Computed values

K5Y2Si4O13F (P21/m), self-trapped hole by r²SCAN => polaron self-trapping energy 0.89 eV, height of the level above the top of the valence band 2.14 eV, structural distortion energy ΔE_dist 1.25 eV
HgMg2S3 (Fdd2, orthorhombic), self-trapped hole (STH) by r²SCAN => polaron self-trapping energy 0.10 eV, height of the level above the top of the valence band 1.16 eV, structural distortion energy ΔE_dist 1.06 eV
In2Se2S (I41md), self-trapped electron by r²SCAN+rVV10 (remark: no self-trapped carrier was found) => polaron self-trapping energy 0.00 eV
CsGaSe3 (P21/c), self-trapped hole by r²SCAN+rVV10 => polaron self-trapping energy 0.16 eV, height of the level above the top of the valence band 0.68 eV, structural distortion energy ΔE_dist 0.52 eV, hopping barrier 0.08 eV
Rb2PdF6 (Fm-3m), self-trapped electron by r²SCAN => polaron self-trapping energy 1.33 eV, trap level below the conduction band edge 2.80 eV, structural distortion energy ΔE_dist 1.47 eV
NaPrO2 (I41/amd), self-trapped electron by r²SCAN (remark: no self-trapped carrier was found) => polaron self-trapping energy 0.00 eV
AlAuTe2 (P4_2/m, tetragonal), self-trapped hole (STH) by r²SCAN+rVV10 (remark: no self-trapped carrier was found) => polaron self-trapping energy 0.00 eV
M'-LuTaO4 (P2/c), self-trapped electron by r²SCAN => polaron self-trapping energy 0.53 eV, trap level below the conduction band edge 1.42 eV, structural distortion energy ΔE_dist 0.89 eV, hopping barrier 0.19 eV